Computed values

Compound; Space group; Method; Remark; Result
BaSrZr2O6; Amm2; rigid-ion Morse (force field); doubtful; volume of the conventional unit cell (20 atoms) 291.6 Å³
Sn₆Br₅Cl₇; Amm2, No. 38; r²SCAN+rVV10; -; "volume of the conventional unit cell (Z = 2) 1192 Å³; volume per atom 33.10 Å³"
RbEu2O(BO3); C2/c; DFT-PBE; -; "volume of the conventional unit cell (32 atoms) 511.7 Å³; volume per atom 15.99 Å³"
Fe₃Al; P2/m, No. 10; DFT-r2SCAN; -; "volume of the conventional unit cell (Z = 1) 48.88 Å³; volume per atom 12.22 Å³"
NdBiOSe₂; P4/nmm, No. 129; optB86b-vdW; -; "volume of the conventional unit cell 244.9 Å³; number of formula units Z 2"
LuScHfC2; Imm2; DFT-r2SCAN; -; "volume of the conventional unit cell 160.5 Å³; number of formula units Z 2"
hexacelsian (BaAl₂Si₂O₈); P-3, No. 147; r²SCAN+rVV10; -; volume of the conventional unit cell (Z = 1) 188.3 Å³
ScSn; Cmcm, No. 63; TM; -; "volume of the conventional unit cell 185.4 Å³; number of atoms in the cell 8"
Ti₂CN; P3m1, No. 156; DFT-PBE; -; "volume of the conventional unit cell 118.8 Å³; number of atoms in the cell 12"
Mn2Co4SiAs; P21/m; DFT-r2SCAN; -; "volume of the conventional unit cell 196.0 Å³; number of formula units Z 2"
BeZn₃S₄; P-43m, No. 215; OFR2; -; volume of the conventional unit cell (8 atoms) 143.6 Å³
K₃Ta₂NbO₉; P-3m1, No. 164; SevenNet-l3i5 (machine-learned potential); -; volume of the conventional unit cell (Z = 1) 197.7 Å³
PbSn₄CdSe₆; P2/m, No. 10; optB88-vdW; -; volume of the conventional unit cell (Z = 1) 338.5 Å³
ScZr₂N₃I₂; R3m, No. 160; r²SCAN+rVV10; -; "volume of the conventional unit cell (hexagonal axes) 456.5 Å³; number of atoms in the cell 24; volume per atom 19.02 Å³"
Tl₄GaAlSb₆; Pm, No. 6; DFT-PBE; -; volume of the conventional unit cell (12 atoms) 430.2 Å³
Ba₃Sr₃Pb₂SbGe₃; C2, No. 5; DFT-r2SCAN; -; "volume of the conventional unit cell 836.8 Å³; number of formula units Z 2"